DFT results

formula, symmetry, theory, result
RbKPb2Sb2, Cm, PBEsol, unit-cell volume 460.5 Å³; number of atoms in the cell 12
B2 RuZr, Pm-3m, PBEsol, unit-cell volume (Z = 1) 33.77 Å³
Mn6AlGe, P4/mmm, r²SCAN, unit-cell volume 104.9 Å³; number of atoms in the cell 8
MgCoS2, I-42d, r²SCAN+rVV10, unit-cell volume 323.8 Å³; number of formula units Z 4; volume per atom 20.24 Å³
MgZn2Ti2Nb2O12, R-3, HSE06, unit-cell volume (hexagonal axes) 620.7 Å³; number of formula units Z 3; volume per atom 10.89 Å³
cubic CuGaAl, F-43m, r²SCAN, unit-cell volume 187.0 Å³; number of formula units Z 4
triclinic Cu2PtRuO5, P-1, r²SCAN+U, unit-cell volume 814.3 Å³; number of atoms in the cell 72
orthorhombic LuInS3, Cmc21, r²SCAN+D3(BJ), unit-cell volume 496.0 Å³; number of formula units Z 4
ThAu2, P6/mmm, MACE-MPA-0 (machine-learned potential), unit-cell volume (3 atoms) 68.97 Å³; volume per atom 22.99 Å³
tetragonal HfZrZnAl, I-4m2, r²SCAN, unit-cell volume 147.8 Å³; number of formula units Z 2
orthorhombic Cd3SnS2Te2, Pmm2, r²SCAN, unit-cell volume (8 atoms) 200.9 Å³
rhombohedral GaAlP2, R3m, PET-OMat-S (machine-learned potential), "unit-cell volume (hexagonal axes, 12 atoms) 250.5 Å³"
rhombohedral Co2Cu, R-3m, r²SCAN, "unit-cell volume (hexagonal axes, 18 atoms) 196.9 Å³"
monoclinic SrTiAs2O8, C2/c, PBEsol, unit-cell volume 674.1 Å³; number of formula units Z 4; volume per atom 14.04 Å³
Zr2FeIr2CoGa2, P-4m2, PBEsol, unit-cell volume (8 atoms) 116.9 Å³
monoclinic WP4, C2/c, r²SCAN, unit-cell volume (20 atoms) 325.6 Å³; volume per atom 16.28 Å³
monoclinic SnGeSi4O12, C2, r²SCAN+D3(BJ)-ATM, unit-cell volume (36 atoms) 474.2 Å³; volume per atom 13.17 Å³
orthorhombic MgLaScPt2, F222, vdW-DF2, unit-cell volume (Z = 4) 475.1 Å³
Cs2LiTbCl6, Fm-3m, r²SCAN, unit-cell volume (40 atoms) 1161 Å³; volume per atom 29.02 Å³
SbInSe2Te, R3m, PBE+D3(BJ), unit-cell volume (hexagonal axes) 411.8 Å³; number of formula units Z 3
LiAgIn2Se4, I-4, HISS, unit-cell volume 430.5 Å³; number of atoms in the cell 16
TiNi2Sn, Fm-3m, PBEsol, unit-cell volume 220.3 Å³; number of formula units Z 4; volume per atom 13.77 Å³
rock-salt ScP, Fm-3m, r²SCAN, unit-cell volume 150.4 Å³; number of formula units Z 4
orthorhombic Cu5As, Cmmm, HSE06, unit-cell volume 152.2 Å³; number of formula units Z 2
orthorhombic BaCuZn2, Cmcm, MS1, unit-cell volume 361.4 Å³; number of atoms in the cell 16
orthorhombic VRhGe, Pnma, r²SCAN, unit-cell volume (12 atoms) 175.1 Å³
orthorhombic ErCo(CN)6·4H2O, Cmcm, r²SCAN+rVV10, unit-cell volume (104 atoms) 1192 Å³; volume per atom 11.46 Å³
orthorhombic In2AlNP2, Imm2, revPBE+D3(BJ), unit-cell volume (Z = 2) 232.5 Å³
trigonal Mn ferrite (MnFe2O4), P3m1, r²SCAN+U, unit-cell volume (Z = 2) 163.5 Å³; volume per atom 11.68 Å³
rhombohedral CsCdCo2Br8, R-3, r²SCAN+U+rVV10, "unit-cell volume (hexagonal axes, 36 atoms) 1094 Å³"
triclinic Li2TlBO3, P-1, r²SCAN, unit-cell volume 191.1 Å³; number of formula units Z 2; volume per atom 13.65 Å³
trigonal TiMoN2, P312, TPSS, unit-cell volume (12 atoms) 118.5 Å³; volume per atom 9.873 Å³